Computed values

r²SCAN gives Ga<sub>5</sub>Ba<sub>3</sub> [P6<sub>3</sub>/mmc, no. 194] a unit-cell volume (16 atoms) of 443.5 Å³.